At the vdW-DF3-opt2 level, Cs2In2(Te4O10)(TeO3)2 [P-1] shows a cell volume V (26 atoms) of 464.1 Å³. According to DFT-r2SCAN, CuGaS2 [Cm] has a volume of the conventional unit cell of 447.4 Å³ and a number of formula units Z of 6. According to r2SCAN+rVV10, AgNbSe3 [Pnma] has a volume of the unit cell of 500.2 Å³ and a number of formula units Z of 4. At the DFT-r2SCAN level, MgRu2Ir3 [P4/mmm] shows a conventional cell volume (Z = 1) of 85.92 Å³. At the BLYP level, Li2PbGeS4 [I-42m] shows a cell volume of 370.7 Å³ and a number of formula units Z of 2. According to DFT-PBE, NiAs [F-43m] has a volume of the conventional unit cell (Z = 4) of 148.6 Å³. According to DFT-r2SCAN, TiO2-II [Pbcn] has a unit cell volume of 123.2 Å³, a number of formula units Z of 4 and a volume per atom of 10.26 Å³. At the DFT-PBEsol level, CdMg2ZnO4 [Pm] shows a unit cell volume of 103.0 Å³, a number of formula units Z of 1 and a volume per atom of 12.88 Å³. According to DFT-PBEsol, YGe2 [P6/mmm] has a conventional cell volume of 62.76 Å³ and a number of formula units Z of 1. At the r2SCAN+rVV10 level, Hg3Bi4Sb2 [P-3m1] shows a volume of the conventional unit cell (Z = 1) of 279.8 Å³ and a volume per atom of 31.09 Å³. At the DFT-r2SCAN level, MgRhPtIn [F-43m] shows a volume of the conventional unit cell of 256.5 Å³, a number of atoms in the cell of 16 and a volume per atom of 16.03 Å³. At the DFT-HSE06 level, TlLi2BiCl6 [R-3] shows a conventional cell volume (hexagonal axes) of 892.2 Å³ and a number of atoms in the cell of 30. At the r2SCAN+D3(BJ) level, TaPtAl [I4mm] shows a unit cell volume (Z = 2) of 91.66 Å³. According to MS-B86bl, AuInBi [P63mc] has a unit cell volume of 158.6 Å³ and a number of atoms in the cell of 6. According to DFT-r2SCAN, LiNb2O3(OH) [P21/m] has a unit cell volume (Z = 2) of 151.5 Å³. At the DFT-r2SCAN level, CoCu4Al5 [C2/m] shows a cell volume (20 atoms) of 267.3 Å³.